DFT results

Task: estimate the PET-OMat-S (machine-learned potential) result for monoclinic Ag2CdSiS3Te in #6.
Answer: transverse acoustic velocity vT in polycrystalline form 1.742 km/s and θD from elastic constants 199.3 K

Q: What does r²SCAN give for the (100) garnet-type Sr3Sc2Ge3O12 surface (remark: may be polar)?
A: The surface energy γ is 1.56 J m⁻².